* C<sub>13</sub>H<sub>9</sub>N<sub>5</sub>O<sub>5</sub>Zn [C2/c, No. 15]: r²SCAN with spin–orbit coupling valence-band spin splitting 0.00 meV, valence-band linear Rashba/Dresselhaus spin-splitting coefficient 0.00 eV Å, spin splitting Δ<sub>CB</sub> 0.00 meV, spin-splitting strength α in the conduction band 0.00 eV Å
* Ru1 Ta1 Ti4 [C2/m, No. 12], Hf-on-Ti substitution (next to 1 Ru), 1 in 24: MS-PBEl (remark: doubtful: it includes the strain energy of another functional's geometry) substitution energy 0.3 eV
* Fr1 Li3 Po2 [C2/m, No. 12]: r²SCAN+rVV10 calculated E<sub>g</sub> (direct) 2.03 eV, calculated fundamental gap including spin–orbit effects 1.39 eV, calculated E<sub>g</sub>^dir (with SOC) 1.39 eV
* C3 Ta2 Ti1 [P-3m1, No. 164]: r2SCAN meta-GGA D<sub>calc</sub> 11.42 g cm⁻³, E<sub>hull</sub> (compound itself excluded from the hull) 21 meV per atom, cohesive energy per atom 8.04 eV/atom, density of states at the Fermi level 0.29 per eV per atom
* F-43m ZnTe(110) on P63/mmc MoSe2(0001): r²SCAN+rVV10 with HSE06 band edges VBO (ZnTe − MoSe<sub>2</sub>) -0.04 eV, CBO (ZnTe − MoSe<sub>2</sub>) 0.60 eV
* Li1 Mg3 O11 P3 [Pnma, No. 62]: r2SCAN meta-GGA conduction-band effective mass 0.50 mₑ
* kesterite Cu<sub>2</sub>BeSnSe<sub>4</sub>: r2SCAN meta-GGA D<sub>calc</sub> 5.50 g cm⁻³, E<sub>hull</sub> (compound itself excluded from the hull) 19 meV per atom, cohesive energy per atom 3.60 eV/atom
* Tl2VHCl6 [P21/c]: r²SCAN+U+rVV10 shifted to the HSE06 gap calculated absorption onset relative to the band gap 0.07 eV, direct absorption edge (α = 10 μm⁻¹) 3.24 eV, α at 589 nm (direct transitions only) 0.00 per μm, ideal solar conversion efficiency of a 0.5 micron thick PV cell without phonon-assisted absorption 9.7 %
* As1 Na1 Sr1 [P-62m, No. 189], electron transport: r²SCAN with spin–orbit coupling Seebeck coefficient S at T = 600 K and doping concentration 1e+18 cm⁻³ -372 μV K⁻¹, Seebeck coefficient S at T = 600 K and doping concentration 1e+19 cm⁻³ -193 μV K⁻¹, Seebeck coefficient S at T = 600 K and doping concentration 1e+20 cm⁻³ -100 μV K⁻¹
* S1 Te1 Zr1 [P3m1, No. 156]: r²SCAN+rVV10 incompressibility 31 GPa
* PtCu4Zn5 [P4/mmm]: r2SCAN meta-GGA nearest-neighbour Cu–Zn distance 2.52 angstrom, nearest-neighbour Pt–Zn distance 2.65 angstrom
* beta-dicobalt diphosphate, spins 120° spiral: DFT-LDA highest spin moment of any atom 2.554 μ_B, energy referenced to the solution from a parallel initial spin alignment -3.416 meV per Co atom
* Cl1 Cs1 K2 Mn3 O14 P4 [P2/c, No. 13]: r²SCAN+U elastic stiffness C44 21.6 GPa, elastic stiffness C55 25.1 GPa, elastic stiffness C66 26.4 GPa, elastic stiffness C15 1.8 GPa, elastic stiffness C25 -4.1 GPa, elastic stiffness C35 -3.3 GPa
* F5 K1 Pb2 [Cmcm, No. 63]: r2SCAN meta-GGA formation energy from the elements -2.6 eV/atom
* chalcopyrite ZnGeAs2 [I-42d], Sb on Ge's site: HSE06 hybrid DFT (remark: further charges may be stable) (+/0) CTL above the VBM 1.03 eV, (+/0) CTL below the CBM 0.00 eV
* Ba5 Ca1 Mg3 Sr3 [Cmm2, No. 35]: GGA-PBEsol incompressibility 14 GPa